Simulation summary

r2SCAN gives orthorhombic RbMnZnAs₂ (space group Cccm) a shear modulus of 19 GPa and a modulus of elasticity in tension of 47 GPa.

r2SCAN+rVV10 predicts that monoclinic K₃Y₂ScSe₆ (space group C2/m) has a ΔHf of -2.00 eV/atom.

r2SCAN+rVV10 gives tetragonal AgMg₂GeTe₄ (space group I-42m) an Ag 4d orbital occupancy per atom of 9.9, an occupied Ag 4d band center relative to the Fermi level of -4.40 eV, a Ge 4s orbital occupancy per atom of 1.7, an occupied Ge 4s band center relative to the Fermi level of -8.51 eV, a Ge 4p orbital occupancy per atom of 2.2 and a Te 5s orbital occupancy per atom of 1.8.

r2SCAN gives orthorhombic Mn₅NiCo₆ (space group Cmmm) a magnetic moment of 2.21 μB/atom.

r2SCAN+rVV10 with HSE06 band edges predicts that Vac_Bi in rhombohedral Bi₂TeS₂ (space group R3m) (Wyckoff position 3a at (0, 0, 0.21), chemical potentials most favourable to the defect) (remark: further charges may be stable) has a defect formation enthalpy with the Fermi energy at midgap of 1.48 eV.

r2SCAN-L gives cubic trinickel silicide (space group Pm-3m) a ΔHf of -0.39 eV/atom. As measured, it has a formation enthalpy of -35.5 kcal/mol (β', cubic).

r2SCAN predicts that cubic CaCu₃Al₄O₁₂ (space group Im-3) has a site magnetic moment (max.) of 0.08 Bohr magnetons, a μ0M of 0.06 T, an absolute DOS spin polarization at EF of 83 % and an energy advantage of parallel spin alignment over the best alternative arrangement of 5 meV per magnetic atom.

r2SCAN gives tetragonal Ti₂Nb₂Ir (space group I4/mmm) a ⟨q_Bader⟩(Ti) of 1.20 e, a ⟨q_Bader⟩(Nb) of -0.30 e and a ⟨q_Bader⟩(Ir) of -1.81 e.

r2SCAN gives tetragonal Sc₅Co₄Au (space group P4/mmm) a magnetic moment of 0.00 μB/atom.

r2SCAN predicts that orthorhombic TiRuRhAl (space group Imm2) has a cell volume per atom of 13.8 Å3/atom.

r2SCAN predicts that Zr3Rh2IrZn3 (space group P-62m) has an unscreened intraband plasma energy of 3.36 eV, a minimum unscreened plasma energy over polarizations of 2.78 eV, a lowest bulk plasmon energy of 14.87 eV, a percentage of solar radiation absorbed by an opaque slab of 41 %, a VLT (10 nm film) of 24 % and a width of the photon-energy range with hyperbolic dispersion of 0.00 eV.

HSE06 predicts that the N_O-Cl_O associate in cubic cuprous oxide (space group Pn-3m) (remark: Cl_O–N_O(-1) has rearranged away from the named sites; Cl_O–N_O can rearrange into a lower defect) has a trap level Et − Ev (0/1−) of 1.75 eV and a trap depth Ec − Et (0/1−) of 0.28 eV.

PBEsol with spin–orbit coupling gives tetragonal tungsten disilicide an electron-phonon coupling parameter λep of 0.08, a proportion of the total e-ph coupling strength λ carried by the three lowest-lying branches of 57 %, a superconducting transition temperature of 0.00 K, an anisotropic Tc of 0.00 K, a phonon-enhanced Sommerfeld coefficient of 0.57 mJ/(K² mol of formula units) and a spin-summed density of states at the Fermi energy of 0.07 per eV per atom.

SevenNet-l3i5 (machine-learned potential) predicts that tetragonal AuB (space group I4/mmm) (cell parameters taken from PtB) (remark: without LO-TO splitting) has a top zone-centre optical mode of 943 cm⁻¹.

r2SCAN+U and HSE06 predicts that triclinic Sr₂Co₃O₈ (space group P-1) has a wavenumber of the most intense infrared band of 536 cm⁻¹, an IIR of the strongest band of 1892 km/mol, a total infrared intensity of 9313 km/mol and a highest polar LO phonon frequency of 728 cm⁻¹.

r2SCAN+rVV10 shifted to the HSE06 gap predicts that rhombohedral KCmSe₂ (space group R-3m) has an ordinary refractive index at 589 nm of 2.60 and a refractive index along the c axis at 589 nm of 2.37.

r2SCAN gives tetragonal MgFeO₂ (space group I4₁/amd) a magnetic moment of 0.00 μB/atom.

r2SCAN gives hexagonal Mg₂RuGa₃ (space group P6₃/mmc) an unscreened intraband plasma energy of 4.21 eV, a minimum unscreened plasma energy over polarizations of 3.64 eV, a lowest bulk plasmon energy of 15.35 eV, a percentage of solar radiation absorbed by an opaque slab of 43 %, a VLT (10 nm film) of 22 % and a width of the photon-energy range with hyperbolic dispersion of 0.00 eV.

r2SCAN shifted to the HSE06 gap with spin–orbit coupling gives monoclinic BiBrCl₂ (space group Cm) a long-wavelength limit of the optical refractive index n∞ of 2.20, an optical dielectric constant of 4.83, a refractive index at 589 nm of 2.36, a long-wavelength refractive-index anisotropy of 0.102, an optical anisotropy Δn (589 nm) of 0.139 and a V-number of 8.5.

r2SCAN gives the (110) face of orthorhombic TiV₂Ir (space group Ama2) (slab thickness = 7.8 Å) a γ_surf of 3.06 J/m^2.

HSE06 with spin–orbit coupling predicts that cubic Ba₄AgSb₃O₁₂ (space group Im-3m) has an undoped electrical conductivity over relaxation time at 900 K of 0.0039 ×10¹⁸ per Ω m s.

r2SCAN predicts that tetragonal Zr₂PtGa₈ (space group P4/mmm) has a shear modulus of 42.2 GPa, a modulus of elasticity in tension of 112 GPa, a Poisson's ratio ν of 0.33, a ρ_calc of 8.19 g/cm3, a modulus of hydrostatic compression of 110 GPa and an AU of 0.09.

r2SCAN with HSE06 band edges gives Ti_Ta in β-lithium orthotantalate (remark: further charges may be stable) a zero-phonon line (ZPL) for electron capture at q = 0 of 4.79 eV, a relaxation energy for electron capture in charge state 0 of 1.60 eV, an average phonon energy for electron capture in charge state 0 of 65 meV, a S (Huang–Rhys, lower bound) for e⁻ capture at q = 0 of 24.5, a classical activation energy for non-radiative electron capture by a centre of charge 0 of 1.60 eV and an Eem (radiative e⁻ capture, initial charge 0) of 3.20 eV.

r2SCAN predicts that orthorhombic Au₃Sn₂ (space group Fdd2) has an average Bader volume of Au of 21.8 Å³ and an average Bader volume of Sn of 20.1 Å³.

r2SCAN predicts that monoclinic Sr₂CaReO₆ (space group P2₁/c) has a cell volume per atom of 13.8 Å3/atom.

r2SCAN predicts that orthorhombic BaErCuS₃ (space group Cmcm) has a shear modulus of 33.5 GPa, a modulus of elasticity in tension of 84.9 GPa, a Poisson's ratio ν of 0.27, a ρ_calc of 5.65 g/cm3, a modulus of hydrostatic compression of 60.3 GPa and an AU of 1.0.

r2SCAN+U gives rhombohedral Na₃Co(NO₂)₆ (space group R-3) an EFG tensor eigenvalue Vzz for Co of 1.36 ×10²¹ V/m², a η of the EFG at Co of 0.00, a Co quadrupolar coupling magnitude of 13.8 MHz, a maximum cobalt nuclear quadrupole resonance (NQR) frequency of 2.96 MHz, an EFG tensor eigenvalue Vzz for N of -7.56 ×10²¹ V/m² and a η of the EFG at N of 0.20.

r2SCAN predicts that orthorhombic CaFeOSe (space group Cmc2₁) (absolute temperature 300 K) has a κL along a of 4.9 W m-1 K-1, a b-axis lattice thermal conductivity of 4.0 W m-1 K-1 and a c-axis phonon thermal conductivity kph of 5.0 W m-1 K-1.

r2SCAN+rVV10 gives fcc Pb(111) deposited on zircon-type YVO₄(100) a minimum distance across the interface d_min of 2.86 Å and an interface dipole (ID) of -0.869 eV.

HSE06 with spin–orbit coupling gives electrons in BaAgAuSe2 (space group Cmme) a maximum power factor per unit relaxation time (PF/τ) for Seebeck magnitudes ≥ 100 μV/K at 300 K of 12 ×10¹⁰ W/(m K² s).

HSE06 predicts that triclinic C₂₂H₁₂Cl₂N₂O (space group P-1) has a calculated minimum direct band gap of 2.84 eV and a calculated fundamental gap including spin–orbit effects of 2.84 eV.

r2SCAN predicts that monoclinic CsUO₃F (space group P2₁/m) (absolute temperature 300 K) has a median mean free path of heat-carrying phonons of 5.5 nm, a median group velocity vg of the heat carriers of 1.8 km s⁻¹ and a median heat-carrier lifetime of 3.9 ps.